an optimally tuned hybrid (PBE-based, with a spin-orbit correction) run on Ba4Sn3O10 [Cmce] finished: min. direct gap minus E_g (optimally tuned hybrid DFT) = 0.02 eV